{"compound": "CaTiB2O6", "space_group": "C2/c", "method": "DFT (r2SCAN)", "density [g/cm³]": 3.75, "energy above competing phases [meV/atom]": 57, "cohesive energy [eV/atom]": 6.61}
{"compound": "CsCl-type MgAu", "system": "-1.6% strain applied along the [001] axis", "method": "DFT (PBEsol)", "density [g/cm³]": 10.61, "mean distance to the nearest neighbour [Å]": 2.823, "shortest distance from Mg to its first shell of neighbours [Å]": 2.823, "longest distance from Mg to its first shell of neighbours [Å]": 2.823, "mean transverse strain [%]": 0.827}
{"compound": "Mn-Fe-Zn compound Mn2FeZn", "space_group": "P4/nmm", "method": "DFT (r2SCAN)", "largest atomic moment [μB]": 3.71, "magnetisation [T]": 0.00, "size of the spin polarisation at Fermi level [%]": 0.0, "lead of parallel spins over the best other order [meV per magnetic atom]": -79}
{"compound": "Na3AgO (sodium silver oxide)", "space_group": "Pm-3m", "method": "DFT (r2SCAN)", "remark": "doubtful: the result may have an error that comes from the set-up or the analysis", "lowest optical phonon at the zone centre (negative if imaginary) [cm⁻¹]": 91.85}
{"compound": "WSTe", "space_group": "P-6m2", "system": "neutral W vacancy (next to 6 Te), 36-atom cell", "method": "DFT (LDA)", "remark": "doubtful", "net spin moment of the cell [μB]": 0.156, "largest spin moment on one atom [μB]": 0.021}
{"compound": "Rb3Lu3Te2S4", "space_group": "P-3m1", "system": "temperature: 300", "method": "Boltzmann equation in PET-MAD (on a structure that the potential relaxed and DFT didn't)", "mean lattice thermal conductivity at 300 K by the Boltzmann equation in a learned potential [W/(m K)]": 2.40, "lattice thermal conductivity in its best direction at 300 K by the Boltzmann equation in a learned potential [W/(m K)]": 3.10, "lattice thermal conductivity in its worst direction at 300 K by the Boltzmann equation in a learned potential [W/(m K)]": 1.10, "ratio of the best direction's lattice thermal conductivity to the worst's at 300 K by the Boltzmann equation in a learned potential": 2.91, "mean lattice thermal conductivity with one isotope of each element at 300 K by the Boltzmann equation in a learned potential [W/(m K)]": 2.50, "mean width of the phonons, as a share of their frequency, at 300 K by the Boltzmann equation in a learned potential [%]": 2.0}
{"compound": "Nb-Co-Al compound NbCoAl10", "space_group": "R-3", "method": "DFT (PBE)", "density of states within about 0.4 eV of the Fermi level [states/eV per atom]": 0.351}
{"compound": "TiSiC2", "space_group": "R3m", "system": "+2% equibiaxial strain in (0001), other strain components zero", "method": "PET-MAD-S 1.6+D3(BJ) (machine-learned potential)", "lowest optical phonon at the zone centre (negative if imaginary) [cm⁻¹]": 204.3}
{"compound": "Y-Co-Al compound Y2Co15Al2", "space_group": "R-3m", "method": "DFT (r2SCAN)", "formation energy [eV per atom]": -0.13}
{"compound": "ordered Mg1.5Zn1.5N2", "space_group": "I2_13", "method": "hybrid DFT (HSE06)", "net magnetic moment [μB per atom]": 0.00}
{"compound": "TiCd", "space_group": "P4/nmm", "method": "DFT (PBEsol)", "resistivity at 300 K [μΩ cm]": 22.5}
{"compound": "SrGa2Br6", "space_group": "Pnma", "method": "DD-r2SCANH with spin-orbit coupling", "excess of the least direct gap over the band gap by DD-r2SCANH [eV]": 0.00}
{"compound": "K2VF7 (potassium vanadium fluoride)", "space_group": "Pmmn", "method": "r2SCAN+rVV10", "net magnetic moment [μB per atom]": 0.00}
{"compound": "zinc-blende InP", "space_group": "F-43m", "system": "-2% uniaxial strain along [111]", "method": "GFN1-xTB (tight binding)", "lowest optical phonon at the zone centre (negative if imaginary) [cm⁻¹]": 335.9}
{"compound": "AgScSe2 (silver scandium selenide)", "space_group": "P-3m1", "method": "r2SCAN+rVV10", "largest Brillouin figure n⁷p²/ρv [10⁻⁹ m² s/kg]": 4003, "change of the mean refractive index with pressure [10⁻³ per GPa]": 28.70, "largest stress-optic coefficient [per TPa]": 53.76, "largest acousto-optic figure of merit for longitudinal sound [10⁻¹⁵ s³/kg]": 75.66}
{"compound": "Li-Ba-Sr-Pt compound LiBaSrPt3", "space_group": "R3m", "method": "r2SCAN+rVV10", "density [g/cm³]": 11.13, "energy above competing phases [meV/atom]": 43, "states at Fermi level [per eV per atom]": 0.62}
{"compound": "LiBiSe2", "space_group": "I41/amd", "method": "r2SCAN+rVV10", "density [g/cm³]": 6.45, "energy above competing phases [meV/atom]": 27, "cohesive energy [eV/atom]": 3.19}
{"compound": "Mo-Ni-Ir compound Mo2Ni3Ir3", "space_group": "P-6m2", "method": "DFT (r2SCAN)", "largest atomic moment [μB]": 0.11, "magnetisation [T]": 0.04, "size of the spin polarisation at Fermi level [%]": 22, "lead of parallel spins over the best other order [meV per magnetic atom]": 1}
{"compound": "TiW2MoC4 (titanium tungsten molybdenum carbide)", "space_group": "P6_3/mmc", "method": "DFT (r2SCAN)", "computed band gap [eV]": 0.00}
{"compound": "MgHg2S3 (magnesium mercury sulfide)", "space_group": "I-4m2", "method": "DFT (PBEsol)", "remark": "without LO-TO splitting", "highest zone-center phonon frequency [cm⁻¹]": 345}
{"compound": "antifluorite Rb2S", "space_group": "Fm-3m", "system": "+1.5% strain applied along the [001] axis", "method": "rSCAN", "computed band gap [eV]": 2.21}
{"compound": "Cs2S2", "space_group": "P63/mmc", "method": "r2SCAN+rVV10", "net magnetic moment [μB per atom]": 0.00}
{"compound": "CdSn2F6", "space_group": "P1", "method": "DFT (r2SCAN)", "volume [Å³ per atom]": 15.7}
{"compound": "PdH (palladium hydride)", "space_group": "R-3m", "method": "DFT (r2SCAN)", "net magnetic moment [μB per atom]": 0.00}
{"compound": "LiSrBrCl2", "space_group": "P6_3/mmc", "method": "DFT (r2SCAN)", "volume [Å³ per atom]": 27.7}
{"compound": "ordered Mg0.5Zn2.5N2", "space_group": "C2", "method": "DFT (r2SCAN)", "density [g/cm³]": 5.97, "cohesive energy [eV/atom]": 2.95}
{"compound": "CdZn2SSe2", "space_group": "I-4m2", "method": "PET-OMat-S (machine-learned potential)", "bulk modulus [GPa]": 54}
{"compound": "Ca4Bi2O (calcium bismuth oxide)", "space_group": "I4/mmm", "method": "r2SCAN+rVV10", "net magnetic moment [μB per atom]": 0.00}
{"compound": "CsCuS (cesium copper sulfide)", "space_group": "Pnma", "method": "DFT (PBE)", "density [g/cm³]": 3.43, "energy above competing phases [meV/atom]": -28, "cohesive energy [eV/atom]": 3.21}
{"compound": "K2CrRhF6", "space_group": "Fm-3m", "method": "r2SCAN+U", "volume [Å³ per atom]": 14.9}
{"compound": "Sb2SeI", "space_group": "P-3m1", "method": "r2SCAN with spin-orbit coupling", "inversion energy by r2SCAN (negative if inverted) [eV]": -0.21}
{"compound": "SrHgSiS4", "space_group": "Ama2", "method": "DFT (r2SCAN)", "density [g/cm³]": 4.33, "energy above competing phases [meV/atom]": -16, "cohesive energy [eV/atom]": 3.83}